HSE06 predicts that GaTeF in Pnnm has a theoretical E$_{gap}$ of 2.9 eV. r²SCAN+SOC predicts that monoclinic Cd2 O5 U1 in No. 15 has a valence-band spin splitting of 0.00 meV, a spin-splitting parameter α of the valence band of 0.00 eV Å, a CB spin splitting of 0.00 meV and a k-linear conduction-band spin-splitting coefficient of 0.00 eV Å. r²SCAN+U shifted to the HSE06 gap predicts that monoclinic In2 K2 Mn1 O6 in No. 12 has a n(0) of 1.95, a high-frequency dielectric constant of 3.79, a n(589 nm) of 2.01, an optical birefringence (λ → ∞) of 0.164, a Δn(589 nm) of 0.194 and a V$_d$ of 19. r²SCAN+rVV10 predicts that orthorhombic Cl3 Hg1 K1 in No. 62 has an average volume per atom of 29 Å³/atom.